DFT results

Crystal  Space group  System  Functional  Remark  Result
TiIr2Ga  Fm-3m, #225  -  HSE06  without LO-TO splitting  highest-frequency Γ mode without LO–TO splitting 252 cm⁻¹
C6H18Cl4N2Pd  P-1, #2  -  HSE06  -  theoretical bandgap 2.8 eV
P-3m1 SrMg2Bi2(10-11) on Fm-3m AgCl(110)  -  -  r²SCAN+rVV10  -  W_sep 1.10 J m⁻²; minimum interfacial distance 2.43 angstrom; interface dipole potential step ΔV -1.01 eV
Sc2NiGe2  P4/mbm  -  r2SCAN  -  number of 4p electrons per germanium atom in filled states 3.2; DOS-weighted average of E − EF over occupied Ge 4p states -3.29 eV
Sc3Ru3Sn2Si  P-62m, #189  -  r2SCAN  -  lightness in the CIE L*a*b* color space 75; CIELAB a* 5; CIE 1976 b* coordinate -3; chroma C* 5
TiIr  P4/mmm, #123  uniaxial strain ε = -0.8% along [110]  HSEsol  -  average DOS within approximately ±0.2 eV of the Fermi level 0.586 states/eV per atom; average vF 5.866 10⁵ m/s; strain-induced change in total energy 0.656 meV atom⁻¹; uniaxial tensile stress (negative in compression) -1.700 GPa
Sr2PdAu3Zn4  P-4m2, #115  -  r2SCAN  -  theoretical band gap including spin-orbit coupling 0.00 eV
Sn3AsO4F3  R3  -  r2SCAN  -  volume per atom 18 Å3/atom